Calculated properties

With r2SCAN+U, we obtain for UMoO5 (Pcca, No. 54) a total magnetic moment of 0.00 μB per formula unit.
With r²SCAN, we obtain for Y2Si4N7 (Cm) a total magnetic moment of 0.00 μB per formula unit.
With HSE06+D3, we obtain for BiAsS3 (P21/c, No. 14) a total magnetic moment of 0.00 μB per formula unit.
With r2SCAN+rVV10, we obtain for nitryl fluoride (NO2F) (Cc, No. 9) a total magnetic moment of 0.00 μB per formula unit.
Calculations on InGaTeSe (P-6m2) with HSE yield a total magnetic moment of 0.00 μB per formula unit.
With r²SCAN, we obtain for thulium(III) sulfide (Tm2S3) (P63/mcm, No. 193) (remark: 4f moments left out) a total magnetic moment of 0.00 μB per formula unit.
Calculations on CoAlO2 (R-3m, No. 166) with r²SCAN (remark: the magnetic order is undecided) yield a total magnetic moment of 2.0 μB per formula unit.
With r²SCAN, we obtain for KPtFeF5 (Imma, No. 74) a total magnetic moment of 0.00 μB per formula unit.
Calculations on LiCaGe3 (P-3m1, No. 164) with GGA-PBEsol yield a total magnetic moment of 0.00 μB per formula unit.
With r²SCAN, we obtain for Ni47RhGe16 (I4/mmm, No. 139) (remark: the magnetic order is undecided) a total magnetic moment of 3.04 μB per formula unit.
With r²SCAN, we obtain for CsAcMo2O8 (I-4, No. 82) a total magnetic moment of 0.00 μB per formula unit.
Calculations on RbUCl4 (C2/c) with r2SCAN+U yield a total magnetic moment of 3.0 μB per formula unit.
Calculations on W2CuSn (P21/m) with r²SCAN yield a total magnetic moment of 0.00 μB per formula unit.
Calculations on Ba2ZnTeO6 (Fm-3m) with r2SCAN+rVV10 yield a total magnetic moment of 0.00 μB per formula unit.
With r²SCAN, we obtain for corundum-type Mg4Ta2O9 a total magnetic moment of 0.00 μB per formula unit.
With r²SCAN, we obtain for PbPd3O6 (Cmmm, No. 65) (remark: the magnetic order is undecided) a total magnetic moment of 0.57 μB per formula unit.
Calculations on Tm2MgCS2 (P-3m1, No. 164) with r2SCAN+rVV10 (remark: 4f moments left out) yield a total magnetic moment of 0.00 μB per formula unit.
With HSE, we obtain for MnPt5 (Cmmm) a total magnetic moment of 5.93 μB per formula unit.
Calculations on Pd6InSnB (F-43m, No. 216) with r²SCAN yield a total magnetic moment of 0.00 μB per formula unit.
With LDA, we obtain for MnFePtCo (P4mm, No. 99) (remark: another spin order may be lower) a total magnetic moment of 8.61 μB per formula unit.
Calculations on Fe2PdAu (P4mm, No. 99) with r²SCAN yield a total magnetic moment of 6.35 μB per formula unit.
With r²SCAN, we obtain for MgZn3S4 (Pmc21, No. 26) a total magnetic moment of 0.00 μB per formula unit.
Calculations on MnCo3 (P4/mmm) with GGA-PBE yield a total magnetic moment of 8.16 μB per formula unit.
Calculations on V3WMo (C2/m, No. 12) with r²SCAN yield a total magnetic moment of 0.00 μB per formula unit.